Simulation summary

Within DFT-LDA, SnZnTe2 (tin zinc telluride) in P-6m2, #187 is found to have a cell volume (Z = 2) of 264.8 Å³.